Task: estimate the rev-vdW-DF2 result for LiGeCl3 (#173).
Answer: unit cell volume (10 atoms) 231.6 Å³ and volume per atom 23.16 Å³

Task: estimate the PBEsol result for Ir2Sr (#227).
Answer: unit cell volume (24 atoms) 447.3 Å³

Q: What does BLYP give for ceria (CeO2)?
A: The unit-cell volume (12 atoms) is 169.7 Å³.

Task: estimate the revPBE result for In3Ru (#136).
Answer: volume of the unit cell 377.3 Å³, number of atoms in the cell 16 and volume per atom 23.58 Å³

Q: What does r2SCAN+rVV10 give for RuCo5MoTa (#123)?
A: The volume of the unit cell (Z = 1) is 94.85 Å³.

Q: What does r2SCAN give for TiNiB3 (Cmcm)?
A: The unit-cell volume is 166.2 Å³ and the number of formula units Z is 4.

Task: estimate the PBE result for ScAlO3 (R3c).
Answer: volume of the unit cell (hexagonal axes) 299.8 Å³ and number of atoms in the cell 30

Q: What does PBE give for silicon carbide (#187)?
A: The unit-cell volume (Z = 1) is 18.25 Å³.

Q: What does r2SCAN+rVV10 give for AgOF (#71)?
A: The cell volume (12 atoms) is 155.6 Å³.

Q: What does r2SCAN give for NaK2CsGe9 (#107)?
A: The cell volume V (Z = 2) is 831.0 Å³.

Task: estimate the r2SCAN+U result for Np2Rb2O7 (#74).
Answer: unit cell volume (Z = 4) 763.0 Å³

Q: What does r2SCAN give for Co2Mo2W3Sc4Li2Na (#123)?
A: The conventional cell volume (Z = 1) is 264.6 Å³.

Q: What does HSE12 give for Sn4CGe3 (#115)?
A: The cell volume is 198.8 Å³, the number of formula units Z is 1 and the volume per atom is 24.85 Å³.

Q: What does r2SCAN give for jadeite (NaAlSi2O6) (C2/c)?
A: The volume of the unit cell (40 atoms) is 402.4 Å³ and the volume per atom is 10.06 Å³.

Task: estimate the PBEsol result for CsZnTlCl4 (I4mm).
Answer: volume of the conventional unit cell (Z = 2) 402.0 Å³ and volume per atom 28.71 Å³

Q: What does PBE give for W2ZrHfSi2 (#189)?
A: The unit cell volume is 301.4 Å³, the number of formula units Z is 3 and the volume per atom is 16.75 Å³.